ordered AlP₀.₆As₀.₄ in Imm2, no. 44 by HSE => calculated minimum vertical band gap 2.028 eV
Ba₂BiCmO₆ in P2₁/c, no. 14, for T = 300 K by r²SCAN => cubic force at classical thermal amplitudes (% of harmonic) 17, % of heat-carrying phonon scattering from 4ph processes 19, coherence contribution to lattice thermal conductivity in percent 24
Cs₂TeBr₆ (100) covered by β-W (100) by r²SCAN+rVV10 with HSE06 band edges (remark: this method failed a lab check: a barrier's change between two metals on one substrate) => electron barrier height 1.02 eV, hole barrier height 1.42 eV
In₄Ga₂N₅As in P3m1, no. 156 by r²SCAN+rVV10 => lattice constant a 3.343 angstrom, c-axis lattice parameter 19.72 angstrom, crystal density 6.471 g cm⁻³, average nearest-neighbor distance ⟨dNN⟩ 2.093 angstrom
Ti₂Ni₉Sb in P4/mmm, no. 123 by r²SCAN => resistivity–mean free path product along the worst axis 51.1 ×10⁻¹⁶ Ω m²
Ge7SSe5Te in R3m by HSE => calculated energy gap 0.5 eV
K2TlSc3F12 in R-3m by r²SCAN => convex hull distance ΔE_hull 50 meV atom⁻¹, E_coh 5.19 eV atom⁻¹, crystal density 3.33 g cm⁻³, formation energy per atom including spin-orbit coupling -3.709 eV atom⁻¹
C₄H₆CdO₆ in P1̄, no. 2 by r²SCAN+rVV10 => bulk modulus (K) 19.5 GPa
Ta2AuAl in I4/mmm by r²SCAN => elastic stiffness C11 226 GPa, elastic stiffness C12 218 GPa, elastic stiffness C13 133 GPa, elastic stiffness C33 296 GPa, elastic stiffness C44 118 GPa, elastic stiffness C66 136 GPa
CuZn₂IrO₆ in P2₁/c, no. 14 by r²SCAN => magnetic moment 0.0 μB per atom
PtC₄O₂N₂H₁₀Cl₂ in P1̄, no. 2, Ir at the Pt position by r²SCAN+rVV10, against HSE06's band edges => min(ET − EV, EC − ET) for the deepest defect level 1.50 eV, donor ionization energy 3.09 eV, acceptor level above the VBM 2.78 eV
KCO3 in R-3c by r²SCAN => crystal density 1.882 g cm⁻³, average nearest-neighbor distance ⟨dNN⟩ 1.563 angstrom, lattice constant a 5.534 angstrom, c-axis lattice parameter 19.79 angstrom, average of the 6 shortest interatomic distances from the K site 2.742 angstrom
Hg2CdSeTe2 in Imm2, at 3 GPa by r²SCANh+SOC => mean atomic volume 31 Å3/atom
Fr3NbF7 in Cm by HSE => calculated energy gap 2.2 eV
BaGa₂B₂O₇ in R32, no. 155 by MGGAC => effective mass of electrons 0.57 m_0
Ti4PtC2 in Cmcm by r²SCAN => imaginary part of the interband dielectric function at 3 eV 16, imaginary part of the interband dielectric function at 5 eV 9.9